Computed values

Crystal  Method  Remark  Result
Ta$_{2}$Ni (110) (I4/mcm)/Ti$_{2}$O (10$\bar{1}$0) (P$\bar{3}$m1) interface  r²SCAN+rVV10  -  work per unit area to separate the interface into two free surfaces 5.13 J/m2; shortest nearest-neighbour distance across the interface 2.66 Å; work function difference (Ta$_{2}$Ni minus Ti$_{2}$O) 0.18 eV
Zn$_{2}$PN$_{3}$ (100) (Cmc2$_{1}$)/Ba$_{2}$ZrO$_{4}$ (110) (I4/mmm) interface  r²SCAN+rVV10  -  work per unit area to separate the interface into two free surfaces 1.30 J/m2; shortest nearest-neighbour distance across the interface 1.93 Å; interface dipole 0.96 eV
CaMg$_{2}$N$_{2}$ (0001) (P$\bar{3}$m1)/BN (110) (F$\bar{4}$3m) interface  r²SCAN+rVV10  -  work per unit area to separate the interface into two free surfaces 0.84 J/m2; shortest nearest-neighbour distance across the interface 1.45 Å; interface dipole -1.61 eV
SrMg$_{2}$N$_{2}$ (0001) (P$\bar{3}$m1)/CdTe (110) (F$\bar{4}$3m) interface  r²SCAN+rVV10  -  work per unit area to separate the interface into two free surfaces 0.576 J/m2; shortest nearest-neighbour distance across the interface 2.26 Å; interface dipole -1.55 eV
Cu$_{2}$SiSe$_{3}$ (010) (Cc)/SrNb$_{2}$O$_{6}$ (010) (P2$_{1}$/c) interface  r²SCAN+rVV10  -  work per unit area to separate the interface into two free surfaces 0.682 J/m2; shortest nearest-neighbour distance across the interface 1.67 Å; interface dipole 1.00 eV
Na (111) (Im$\bar{3}$m)/V$_{6}$C$_{5}$ (0001) (P3$_{1}$12) interface  r²SCAN+rVV10  -  work per unit area to separate the interface into two free surfaces 1.53 J/m2; shortest nearest-neighbour distance across the interface 2.49 Å; work function difference (Na minus V$_{6}$C$_{5}$) -2.84 eV
Bi$_{2}$O$_{3}$ ($\bar{1}$01)/Tl (0001) interface  r²SCAN+rVV10  this method failed a lab check: a work of adhesion's change between two substrates  reversible work per unit area to separate the interface into two free surfaces 0.430 J/m2; work of adhesion W$_{ad}$ (at most 2γ_metal) 0.434 J/m2; Young–Dupré contact angle 94.3 deg
P4/nmm SrHCl(001) on F-43m SiC(110)  r²SCAN+rVV10  -  work per unit area to separate the interface into two free surfaces 0.27 J/m2; shortest nearest-neighbour distance across the interface 2.39 Å; interface dipole -0.83 eV
Fm-3m Al(100) on P21/c TaON(11-1)  r²SCAN+rVV10  this method failed a lab check: work of separation  work per unit area to separate the interface into two free surfaces 1.52 J/m2
YRh$_{2}$ (111) (Fd$\bar{3}$m)/Zn (0001) (P6$_{3}$/mmc) interface  r²SCAN+rVV10  -  work per unit area to separate the interface into two free surfaces 3.15 J/m2; shortest nearest-neighbour distance across the interface 2.50 Å; work function difference (YRh$_{2}$ minus Zn) -0.83 eV
SrGeTeO$_{6}$ (11$\bar{2}$0) (P312)/PrAlO$_{3}$ (10$\bar{1}$1) (R$\bar{3}$c) interface  r²SCAN+rVV10  -  work per unit area to separate the interface into two free surfaces 1.89 J/m2; shortest nearest-neighbour distance across the interface 1.83 Å; interface dipole -0.63 eV
Rb$_{2}$O (111) (Fm$\bar{3}$m)/InP (111)A (F$\bar{4}$3m) interface, fit 3  r²SCAN+rVV10  -  work per unit area to separate the interface into two free surfaces 0.860 J/m2; shortest nearest-neighbour distance across the interface 1.61 Å; interface dipole -3.18 eV
NbPd$_{3}$ (001) (I4/mmm)/PrMg$_{2}$ (100) (Fd$\bar{3}$m) interface  r²SCAN+rVV10  -  work per unit area to separate the interface into two free surfaces 2.93 J/m2; shortest nearest-neighbour distance across the interface 2.66 Å; work function difference (NbPd$_{3}$ minus PrMg$_{2}$) 1.32 eV
F-43m GaP(110) on F-43m CuBr(110)  r²SCAN+rVV10  -  reversible work per unit area to separate the interface into two free surfaces 1.13 J/m2; smallest atom-to-atom distance between the two slabs 2.17 Å; interface dipole 0.02 eV
GeSe (001) (Pnma)/AgAlTe$_{2}$ (101) (I$\bar{4}$2d) interface  r²SCAN+rVV10  -  work per unit area to separate the interface into two free surfaces 0.30 J/m2; shortest nearest-neighbour distance across the interface 2.58 Å; interface dipole -0.09 eV
FeNi$_{3}$ (100) (Pm$\bar{3}$m)/CsPbF$_{3}$ (100) (Pm$\bar{3}$m) interface  r²SCAN+rVV10  this method failed a lab check: work of separation  work per unit area to separate the interface into two free surfaces 0.88 J/m2
Co(0001) on HfO2(001) (baddeleyite structure)  r²SCAN+rVV10  this method failed a lab check: a work of adhesion's change between two substrates  reversible work per unit area to separate the interface into two free surfaces 1.57 J/m2; work of adhesion W$_{ad}$ (at most 2γ_metal) 1.57 J/m2; Young–Dupré contact angle 113 deg
Bi$_{2}$MgO$_{6}$ (110) (P4$_{2}$/mnm)/NaCl (110) (Fm$\bar{3}$m) interface  r²SCAN+rVV10  -  work per unit area to separate the interface into two free surfaces 0.682 J/m2; shortest nearest-neighbour distance across the interface 2.36 Å; interface dipole 1.41 eV
Ge$_{4}$As$_{2}$Te$_{7}$ (0001) (R$\bar{3}$m)/BN (110) (F$\bar{4}$3m) interface  r²SCAN+rVV10  -  work per unit area to separate the interface into two free surfaces 0.37 J/m2; shortest nearest-neighbour distance across the interface 3.30 Å; interface dipole -0.19 eV
P63mc InN(0001)A on P-3m1 PtS2(0001)  r²SCAN+rVV10  -  work per unit area to separate the interface into two free surfaces 1.13 J/m2; shortest nearest-neighbour distance across the interface 1.58 Å
R-3m KLaO2(0001) on Fm-3m CaF2(111)  r²SCAN+rVV10  -  work per unit area to separate the interface into two free surfaces 0.238 J/m2; shortest nearest-neighbour distance across the interface 2.91 Å; interface dipole -0.195 eV
La (0001) (P6$_{3}$/mmc)/ZrSiO$_{4}$ (100) (I4$_{1}$/amd) interface  r²SCAN+rVV10  this method failed a lab check: work of separation  work per unit area to separate the interface into two free surfaces 1.79 J/m2
ZrSe$_{3}$ (001) (P2$_{1}$/m)/AlSb (110) (F$\bar{4}$3m) interface  r²SCAN+rVV10  -  work per unit area to separate the interface into two free surfaces 0.32 J/m2; shortest nearest-neighbour distance across the interface 2.35 Å; interface dipole 0.28 eV
Pd (100) (Fm$\bar{3}$m)/MgTe$_{2}$O$_{5}$ (110) (Pbcn) interface, fit 2  r²SCAN+rVV10  this method failed a lab check: work of separation  work per unit area to separate the interface into two free surfaces 0.936 J/m2
AgAlTe$_{2}$ (110) (I$\bar{4}$2d)/CdSnAs$_{2}$ (110) (I$\bar{4}$2d) interface  r²SCAN+rVV10  -  reversible work per unit area to separate the interface into two free surfaces 1.08 J/m2; smallest atom-to-atom distance between the two slabs 2.42 Å; interface dipole 0.05 eV
Al (100) (Fm$\bar{3}$m)/KNdS$_{2}$ (10$\bar{1}$4) (R$\bar{3}$m) interface  r²SCAN+rVV10  this method failed a lab check: work of separation  work per unit area to separate the interface into two free surfaces 0.60 J/m2
KMgF$_{3}$ (100) (Pm$\bar{3}$m)/CaHI (001) (P4/nmm) interface  r²SCAN+rVV10  -  work per unit area to separate the interface into two free surfaces 0.278 J/m2; shortest nearest-neighbour distance across the interface 3.19 Å; interface dipole 0.352 eV
Mo (110) (Im$\bar{3}$m)/Ni$_{2}$Si (101) (Pnma) interface, fit 4  r²SCAN+rVV10  -  work per unit area to separate the interface into two free surfaces 4.63 J/m2; shortest nearest-neighbour distance across the interface 2.44 Å; work function difference (Mo minus Ni$_{2}$Si) -0.333 eV
Sr(111) on Mo2C(110) (ζ-Fe2N structure)  r²SCAN+rVV10  -  reversible work per unit area to separate the interface into two free surfaces 2.23 J/m2; Young–Dupré contact angle 0 deg; interlayer distance at the interface 2.10 Å
CaCd$_{2}$Sb$_{2}$ (0001) (P$\bar{3}$m1)/GaAs (111)B (F$\bar{4}$3m) interface  r²SCAN+rVV10  -  work per unit area to separate the interface into two free surfaces 1.11 J/m2; shortest nearest-neighbour distance across the interface 2.63 Å; interface dipole -0.808 eV
WN (10$\bar{1}$0) (P$\bar{6}$m2)/Cu$_{2}$SiS$_{3}$ (010) (Cc) interface  r²SCAN+rVV10  this method failed a lab check: work of separation  work per unit area to separate the interface into two free surfaces 0.461 J/m2
KNbO$_{3}$ (010) (Amm2)/Ca$_{3}$SiO (100) (Pnma) interface  r²SCAN+rVV10  -  work per unit area to separate the interface into two free surfaces 1.11 J/m2; shortest nearest-neighbour distance across the interface 2.25 Å